First-principles data

compound	symmetry	method	result
Cu3Au5	Cmmm	r²SCAN	energy above hull 15 meV/atom; cohesive energy 3.63 eV/atom; states at Fermi level 0.28 per eV per atom; unenhanced Sommerfeld coefficient 5.28 mJ/(mol K²); density 15.87 g/cm³; formation energy with spin-orbit coupling -0.046 eV/atom
NaGaSi2O6	C2/c	a learned potential, quasi-harmonic to first order, at constant pressure, without any electrons' part, on a structure that the potential relaxed and DFT didn't	heat capacity at constant pressure at 300 K by a learned potential 165 J/(mol K)